First-principles data

According to DFT (r2SCAN), ScIr3Si7 (R-3c) has a first moment of the normalized scandium partial phonon density of states of 160 cm⁻¹, a first moment of the normalized iridium partial phonon density of states of 154 cm⁻¹ and a first moment of the normalized silicon partial phonon density of states of 322 cm⁻¹.
According to HISS, Hf₃FeCo₂Pt₆ (C2/m) (remark: doubtful) has an energy relative to the composition-weighted average of HfCoPt₂ and HfFePt₂ in their P4/mmm forms of 6.427 meV/atom.
At the r²SCAN+rVV10 level, amorphous Ti-Ta-Al-O (cation ratio Ti:Ta:Al = 53:30:17) (remark: a learned potential made the glass) shows an average BEC of Al of 3.29 e, an average BEC of O of -2.46 e, an average BEC of Ta of 6.32 e and an average BEC of Ti of 5.02 e.
At the r²SCAN + SOC level, 2H epsilon-GaSe shows an equilibrium electron-hole pair density of the undoped crystal at 900 K of 8.9e+15 cm⁻³.
According to hybrid DFT (HSE06), AsTeSe₂ (P1) has a calculated bandgap energy of 1.69 eV.
At the PBEsol+DMFT level, Pt₇Ni (Fm3̄m) (-2% uniaxial strain along [111]) shows a highest long-lived on-site d-electron moment in the paramagnetic (PM) phase of 0.764 Bohr magnetons and an instantaneous d-shell moment (maximum over sites) of 1.055 Bohr magnetons.
According to r²SCAN+rVV10 with HSE06 band edges, a H interstitial defect in beta-TeO₂ (Pbca) (in the growth that favours it most) (remark: further charges may be stable) has an E_form at the VBM (q = +1) of -1.22 eV and an E_form at the VBM (q = -1) of 4.56 eV.
According to r²SCAN+rVV10, the tetragonal TiSb₂(110)/hexagonal WC(101̄0) interface has a work of separation (WoS) of 3.06 J/m2, a minimum interfacial distance of 2.08 Å and a contact potential difference Φ(TiSb₂) − Φ(WC) of -0.678 eV.
According to DFT (r2SCAN), MnGe₁₃Si₁₇P (Pm) has an electron effective mass along the b axis of 0.49 mₑ, an effective electron mass in the a direction of 0.64 mₑ and an electron mass parallel to the c-axis of 1.2 mₑ.
According to r²SCAN+rVV10, Ag₂PbPuBr₈ (P1̄) has a hull distance of 33 meV/atom, a crystal binding energy relative to isolated atoms of 3.12 eV per atom, a crystal density of 5.80 g/cm^3 and a formation enthalpy with spin-orbit coupling of -1.021 eV per atom.
At the DFT (r2SCAN) level, CaAg₃B (P6̄m2) shows an average volume per atom of 18.5 Å3/atom.
At the r²SCAN + SOC level, GeO (Pmn2₁) shows a σ/τ at zero doping and T = 600 K of 4.7e-05 ×10¹⁸ per Ω m s and a σ/τ at zero doping and T = 900 K of 0.0051 ×10¹⁸ per Ω m s.